Calculated properties

When SnHg₃S₄ [P-43m] is calculated with PBEsol, the unit cell volume is 217.7 Å³ and the number of formula units Z is 1.